Simulation summary

[hybrid DFT (HSE06)] cubic Hg₇Al (Fm-3m): conventional cell volume = 771.5 Å³, number of formula units Z = 4